Crystal & Symmetry & Method & Result \\
\hline
LaSAt & R$\bar{3}$m, #166 & r2SCAN+rVV10 & exfoliation energy 12.7 meV/Å²; E$_{exf}$ 41 meV per atom; IE (monolayer) 6.40 eV \\
LiInBr$_{4}$ & C2/m, #12 & r2SCAN+rVV10 & exfoliation energy 11.7 meV/Å²; E$_{exf}$ 51 meV per atom; IE (monolayer) 7.54 eV; single-layer electron affinity 4.45 eV \\
Co(C4H6N8)(N3)2 & P-1 & r2SCAN+rVV10 & exfoliation energy 22.1 meV/Å²; E$_{exf}$ 55 meV per atom; IE (monolayer) 4.49 eV; single-layer electron affinity 3.28 eV \\
PtVSe5 & Cmcm & r2SCAN+rVV10 & exfoliation energy 21.8 meV/Å²; E$_{exf}$ 75 meV per atom; single-layer electronic density of states at the Fermi energy 0.19 per eV per atom; monolayer WF 5.35 eV; vertical distance between the top and bottom atoms of a layer 3.80 Å \\
GeAsSe & Pnna, #52 & r2SCAN+D4 & exfoliation energy 15.8 meV/Å²; E$_{exf}$ (no vdW term) 5.35 meV/Å² \\
tungsten disulfide & P6$_{3}$/mmc, #194 & r2SCAN+rVV10 & exfoliation energy 20.7 meV/Å²; E$_{exf}$ 60 meV per atom; exfoliation energy from a more stable stacking 22.8 meV/Å²; IE (monolayer) 5.96 eV \\
Ni$_{2}$IrTe$_{6}$ & P$\bar{3}$1m, #162 & r2SCAN+rVV10 & exfoliation energy 33.9 meV/Å²; E$_{exf}$ 149 meV per atom; exfoliation energy from a more stable stacking 34.8 meV/Å²; single-layer electronic density of states at the Fermi energy 0.22 per eV per atom; monolayer WF 4.94 eV \\